compound  symmetry  case  method  remark  result  expt.
rhombohedral Na2InBiI6  #146  +0.5% (0001) biaxial strain  mBEEF  -  mean electron mass 0.89 m_e  -
P212121 Rb2S5(001) on P-3m1 La2O3(0001)  -  -  r²SCAN+rVV10  -  work of separation 0.40 J/m²; shortest distance across 2.76 Å; interface dipole -0.59 eV  -
trigonal NiAuAl4  #156  -  DFT (r2SCAN)  -  density 6.745 g/cm³; mean distance to the nearest neighbour 2.608 Å; lattice constant a 2.870 Å; lattice constant c 12.55 Å; mean distance from the Au site to its 12 nearest neighbours 2.818 Å  -
Pnma Sr2Si(001) on P-3m1 La2O2S(01-11)  -  -  r²SCAN+rVV10 with HSE06 band edges  -  valence offset (film less substrate) 2.78 eV; conduction offset (film less substrate) -0.51 eV  -
trigonal barium zinc niobate  #164  zinc-on-barium antisite (ZnBa), crystallographic site 2d, x/a = 1/3, y/b = 2/3, z/c = 0.34  r²SCAN with HSE06 band edges  further charges may be stable  transition level above valence band (+3/+2) 0.72 eV; transition level below conduction band (+3/+2) 3.63 eV; transition level above valence band (+2/0) 0.80 eV; transition level below conduction band (+2/0) 3.55 eV  -
trigonal TiSn3SSe7  #156  -0.75% (0001) biaxial strain  PET-MAD-S 1.6+D3(BJ) (machine-learned potential)  -  energy relative to the unstrained cell 1.223 meV/atom; mean in-plane stress, positive in tension -1.078 GPa  -
rhombohedral CoIrF6  #148  P = 3 GPa  SevenNet-0 (machine-learned potential)  -  lowest optical phonon at the zone centre (negative if imaginary) 125.9 cm⁻¹  -
tetragonal Mg4VO5  #87  T = 600 K  r²SCAN+U  -  lattice thermal conductivity within one 100 nm grain (a) 9.9 W/(m K); lattice thermal conductivity within one 100 nm grain (b) 9.9 W/(m K); lattice thermal conductivity within one 100 nm grain (c) 10 W/(m K)  -
FeCl2  -  sheet, two layers, parallel, Cl over a deeper Cl  HSEsol  doubtful: the run may have ended in a false, metastable or unconverged electronic or spin state  computed band gap 0.00 eV  -
orthorhombic Sc3Ge4  #63  -  DFT (r2SCAN)  -  volume 19.0 Å³/atom  -
monoclinic NaHgSe (010) surface  #12  10.7 Å thick film  hybrid DFT (HSE06)  -  surface energy 0.19 J/m2  -
cubic Ca2SiSe4  #227  -  DFT (r2SCAN)  -  energy of formation -1.37 eV/atom  -
Mn2AlO6  P-31m  -  r²SCAN+rVV10  -  volume 8.9 Å³/atom  -
tetragonal MnNi2Ga  #123  -  DFT (PBEsol)  not the ground state  net moment 0.00 μB/atom  MnNi2Ga (Fm-3m): saturation moment per atom 1.04 μB
tetragonal SrCaMg  #129  -  r²SCAN+rVV10  -  shear modulus 10 GPa; Young's modulus 26 GPa  -
trigonal B3PAsSb  #156  -  GW (G0W0@PBEsol)  -  computed band gap 1.05 eV  -
tetragonal thorium nitride bromide (001) surface  #129  -  DFT (r2SCAN)  -  surface energy 0.06 J/m2  -
pyrite-type silica  -  P = 3 GPa  PBE0  -  lowest optical phonon at the zone centre (negative if imaginary) 346.6 cm⁻¹  -
tetragonal Ho5Ni2Bi  #140  -  DFT (r2SCAN)  -  states at the Fermi level per eV per atom of its element (Ho 5d) 0.90; states at the Fermi level per eV per atom of its element (Ni 3d) 0.33; states at the Fermi level per eV per atom of its element (Bi 6s) 0.028; states at the Fermi level per eV per atom of its element (Bi 6p) 0.14  -
cubic Na3TeF  #221  temperature: 900, bands: hse06, carriers: holes, doping: 19  r²SCAN's bands fitted to HSE06's (without spin-orbit coupling)  -  band gap of the bands used, in HSE06 3.29 eV  -
CaNpVO6  P21/c  -  r²SCAN+U  -  net moment 0.00 μB/atom  -
orthorhombic MnCo2Zn  #44  -  DFT (r2SCAN)  -  electrons per atom (filled shells, Mn 3d) 5.8; band centre from the Fermi level (filled shells, Mn 3d) -2.47 eV; electrons per atom (filled shells, Co 3d) 7.8; band centre from the Fermi level (filled shells, Co 3d) -2.54 eV; electrons per atom (filled shells, Zn 3d) 9.9; band centre from the Fermi level (filled shells, Zn 3d) -7.45 eV  -
rhombohedral BiCrSe2  #166  -  r²SCAN+rVV10  -  computed band gap with spin-orbit coupling 0.00 eV  -
orthorhombic Na5TaS4Br2  #38  -  r²SCAN+rVV10  -  nearest neighbours (Ta–S) 2.28 Å; nearest neighbours (Na–S) 2.70 Å; nearest neighbours (Na–Br) 2.77 Å  -